DFT results

Crystal, Symmetry, Method, N(E_F) with SOC [per eV per atom]
Zn2Pu, Fd-3m, r2SCAN, 0.93
Pd8La2Sb, Amm2, r2SCAN, 0.38